DFT results

[DFT (r2SCAN)] Ga4Pt3 (C2/m): mean net atomic charge of Pt from Bader analysis = -0.97 e, mean net atomic charge of Ga from Bader analysis = 0.73 e
[r2SCAN+rVV10] InMgAg2Te4 (I-4): mean net atomic charge of Ag from Bader analysis = 0.14 e, mean net atomic charge of Mg from Bader analysis = 1.59 e, mean net atomic charge of In from Bader analysis = 0.82 e, mean net atomic charge of Te from Bader analysis = -0.67 e
[DFT (r2SCAN)] MnU2N3 (Immm): mean net atomic charge of Mn from Bader analysis = 0.89 e, mean net atomic charge of U from Bader analysis = 2.00 e, mean net atomic charge of N from Bader analysis = -1.63 e
[DFT (r2SCAN)] ordered Mg0.2Cd0.8O (I4/mmm): mean net atomic charge of Mg from Bader analysis = 1.75 e, mean net atomic charge of Cd from Bader analysis = 1.25 e, mean net atomic charge of O from Bader analysis = -1.35 e
[DFT (r2SCAN)] Ru4Zr5Mg (P4/mmm): mean net atomic charge of Mg from Bader analysis = 1.31 e, mean net atomic charge of Zr from Bader analysis = 1.24 e, mean net atomic charge of Ru from Bader analysis = -1.67 e
[DFT (r2SCAN)] PdY2La (Cmcm): mean net atomic charge of La from Bader analysis = 0.59 e, mean net atomic charge of Y from Bader analysis = 0.91 e, mean net atomic charge of Pd from Bader analysis = -2.41 e
[r2SCAN+rVV10] MgYLa2Te5 (Cmc21): mean net atomic charge of La from Bader analysis = 1.68 e, mean net atomic charge of Y from Bader analysis = 1.77 e, mean net atomic charge of Mg from Bader analysis = 1.59 e, mean net atomic charge of Te from Bader analysis = -1.34 e
[DFT (r2SCAN)] ScRhPdBi (F-43m): mean net atomic charge of Sc from Bader analysis = 1.59 e, mean net atomic charge of Rh from Bader analysis = -0.98 e, mean net atomic charge of Pd from Bader analysis = -0.70 e, mean net atomic charge of Bi from Bader analysis = 0.08 e
[DFT (r2SCAN)] Ga2Er (P6/mmm): mean net atomic charge of Er from Bader analysis = 1.57 e, mean net atomic charge of Ga from Bader analysis = -0.78 e
[r2SCAN+rVV10] Cs6HF5 (C2/m): mean net atomic charge of Cs from Bader analysis = 0.87 e, mean net atomic charge of H from Bader analysis = -0.75 e, mean net atomic charge of F from Bader analysis = -0.89 e
[DFT (r2SCAN)] PuNi2Rb2S4 (C2/m): mean net atomic charge of Rb from Bader analysis = 0.80 e, mean net atomic charge of Ni from Bader analysis = 0.54 e, mean net atomic charge of Pu from Bader analysis = 1.80 e, mean net atomic charge of S from Bader analysis = -1.12 e
[DFT (r2SCAN)] ZnAg2Ca (Cmcm): mean net atomic charge of Ca from Bader analysis = 1.42 e, mean net atomic charge of Ag from Bader analysis = -0.63 e, mean net atomic charge of Zn from Bader analysis = -0.16 e
[DFT (r2SCAN)] RbSO3F (Pnma): mean net atomic charge of Rb from Bader analysis = 0.93 e, mean net atomic charge of S from Bader analysis = 4.02 e, mean net atomic charge of O from Bader analysis = -1.41 e, mean net atomic charge of F from Bader analysis = -0.73 e
[DFT (r2SCAN)] Zn2AuIr (P4/mmm): mean net atomic charge of Ir from Bader analysis = -0.71 e, mean net atomic charge of Au from Bader analysis = -0.55 e, mean net atomic charge of Zn from Bader analysis = 0.63 e
[r2SCAN+U] MnAgCeF6 (P-31c): mean net atomic charge of Ag from Bader analysis = 0.81 e, mean net atomic charge of Ce from Bader analysis = 2.34 e, mean net atomic charge of Mn from Bader analysis = 1.64 e, mean net atomic charge of F from Bader analysis = -0.80 e
[DFT (r2SCAN)] Sn3Pt4MgLa2 (P-4m2): mean net atomic charge of La from Bader analysis = 1.65 e, mean net atomic charge of Mg from Bader analysis = 1.54 e, mean net atomic charge of Pt from Bader analysis = -1.52 e, mean net atomic charge of Sn from Bader analysis = 0.42 e
[r2SCAN+rVV10] In2Se2S (C2/m): mean net atomic charge of In from Bader analysis = 1.25 e, mean net atomic charge of Se from Bader analysis = -0.75 e, mean net atomic charge of S from Bader analysis = -1.01 e
[DFT (r2SCAN)] V2NdK3O8 (P21/m): mean net atomic charge of K from Bader analysis = 0.86 e, mean net atomic charge of Nd from Bader analysis = 2.28 e, mean net atomic charge of V from Bader analysis = 2.21 e, mean net atomic charge of O from Bader analysis = -1.16 e
[r2SCAN+U] CrRb2F5 (Pnma): mean net atomic charge of Rb from Bader analysis = 0.91 e, mean net atomic charge of Cr from Bader analysis = 2.04 e, mean net atomic charge of F from Bader analysis = -0.77 e
[DFT (r2SCAN)] Al2ZrSc9 (P4/mmm): mean net atomic charge of Sc from Bader analysis = 0.81 e, mean net atomic charge of Zr from Bader analysis = -2.39 e, mean net atomic charge of Al from Bader analysis = -2.32 e
[DFT (r2SCAN)] Sr3Si2B6O16 (P-1): mean net atomic charge of Sr from Bader analysis = 1.69 e, mean net atomic charge of Si from Bader analysis = 3.33 e, mean net atomic charge of B from Bader analysis = 2.44 e, mean net atomic charge of O from Bader analysis = -1.65 e
[r2SCAN+rVV10] Cs2ZnTiS4 (Fddd): mean net atomic charge of Cs from Bader analysis = 0.83 e, mean net atomic charge of Zn from Bader analysis = 0.87 e, mean net atomic charge of Ti from Bader analysis = 1.76 e, mean net atomic charge of S from Bader analysis = -1.07 e
[DFT (r2SCAN)] Ca2Pd5Cu5 (Pmmm): mean net atomic charge of Ca from Bader analysis = 1.43 e, mean net atomic charge of Pd from Bader analysis = -0.54 e, mean net atomic charge of Cu from Bader analysis = -0.03 e
[DFT (r2SCAN)] GaMn8V3 (P3m1): mean net atomic charge of V from Bader analysis = 0.82 e, mean net atomic charge of Mn from Bader analysis = -0.29 e, mean net atomic charge of Ga from Bader analysis = -0.17 e
[DFT (r2SCAN)] Rh3GdC (Pm-3m): mean net atomic charge of Gd from Bader analysis = 1.58 e, mean net atomic charge of Rh from Bader analysis = -0.26 e, mean net atomic charge of C from Bader analysis = -0.80 e
[r2SCAN+U] MnFe3P4O16 (Pc): mean net atomic charge of Mn from Bader analysis = 1.94 e, mean net atomic charge of Fe from Bader analysis = 2.03 e, mean net atomic charge of P from Bader analysis = 3.88 e, mean net atomic charge of O from Bader analysis = -1.47 e
[DFT (r2SCAN)] AlPt5Sc6 (P2/m): mean net atomic charge of Sc from Bader analysis = 1.63 e, mean net atomic charge of Pt from Bader analysis = -1.94 e, mean net atomic charge of Al from Bader analysis = -0.11 e
[DFT (r2SCAN)] TiPt2Zn3 (C2/m): mean net atomic charge of Ti from Bader analysis = 1.57 e, mean net atomic charge of Pt from Bader analysis = -1.19 e, mean net atomic charge of Zn from Bader analysis = 0.27 e
[DFT (r2SCAN)] LaGe3N5 (P212121): mean net atomic charge of La from Bader analysis = 2.08 e, mean net atomic charge of Ge from Bader analysis = 2.09 e, mean net atomic charge of N from Bader analysis = -1.67 e
[r2SCAN+rVV10] SnTe2Se6 (C2/m): mean net atomic charge of Sn from Bader analysis = 1.34 e, mean net atomic charge of Te from Bader analysis = 0.89 e, mean net atomic charge of Se from Bader analysis = -0.52 e
[r2SCAN+rVV10] SnRbSb (R3m): mean net atomic charge of Rb from Bader analysis = 0.73 e, mean net atomic charge of Sn from Bader analysis = -0.04 e, mean net atomic charge of Sb from Bader analysis = -0.69 e
[r2SCAN+rVV10] Bi2Ga2Rb (I4/mmm): mean net atomic charge of Rb from Bader analysis = 0.77 e, mean net atomic charge of Ga from Bader analysis = 0.16 e, mean net atomic charge of Bi from Bader analysis = -0.55 e